Computed values

the GaN (000-1)–HfAl3 interface was studied in r²SCAN, where its specific interfacial energy equals -0.83 J m⁻².
Within r²SCAN, the Si (110)–Mg interface is found to have a specific interfacial energy of 0.586 J m⁻².
the diamond (110)–Lu5Si3 interface was studied in r²SCAN, where its specific interfacial energy equals 3.37 J m⁻².